r²SCAN predicts that Ge1 Mn2 Ru1 (space group F$\bar{4}$3m) has a net magnetic moment of 0.00 μB per formula unit.

r²SCAN gives Ag2CdZn3In2S8 (space group P1) a total spin moment per formula unit of 0.00 μB.

r²SCAN predicts that Al1 Ru3 Tm2 (space group P6$_{3}$/mmc) (remark: 4f moments left out) has a magnetic moment of 2.16 μB per formula unit.

r2SCAN+rVV10 gives K2 S2 Zn1 (space group Ibam) a magnetic moment per formula unit of 0.00 μB.

GGA-PBEsol predicts that Co2 Ni1 Si2 (space group P3m1) (remark: another spin order may be lower) has a total spin moment per formula unit of 1.31 μB.

r2SCAN+rVV10 gives Ba3 Mo1 N2 O3 (space group I4cm) a total spin moment per formula unit of 0.00 μB.

r²SCAN gives Ga1 Ni2 Pt1 (space group P4/mmm) a magnetic moment of 1.0 μB per formula unit.

r2SCAN+rVV10 gives TiSnSeS2 (space group Pnma) a net moment of 0.00 μB/formula unit.